First-principles data

Q: What does DFT (PBEsol) give for Mg2Hg2Al (P3)?
A: The magnetic moment is 0.00 μB per formula unit.

Task: estimate the r2SCAN meta-GGA result for YScMgIn (F-43m).
Answer: magnetic moment 0.00 μB per formula unit

Q: What does r2SCAN meta-GGA give for V2Cr2C3 (C2/m)?
A: The magnetic moment is 0.00 μB per formula unit.

Task: estimate the r2SCAN meta-GGA result for MnHf15O32 (P1) (remark: the magnetic order is undecided).
Answer: magnetic moment 3.00 μB per formula unit